DFT-r2SCAN gives Cu₂RbS₂ [I4/mmm, #139] a net moment of 0.00 μB/formula unit. DFT-r2SCAN gives SnSr₂ [Pnma, #62] a net moment of 0.00 μB/formula unit. DFT-r2SCAN gives CuNi₅Zn₃ [P-62m, #189] a net moment of 1.01 μB/formula unit. r²SCAN+U gives F₆MnRb₄ [I4/mmm, #139] a net moment of 0.00 μB/formula unit. DFT-r2SCAN gives Ge₂K₂O₇Zr [C2/c, #15] a net moment of 0.00 μB/formula unit. DFT-r2SCAN gives Sc6Co2Ag [Immm] a net moment of 0.00 μB/formula unit. LAK predicts that K₂P₆Sr [P-6m2, #187] has a net moment of 0.00 μB/formula unit. DFT-r2SCAN gives zircon-type O₄VYb (remark: the magnetic order is undecided) a net moment of 0.00 μB/formula unit.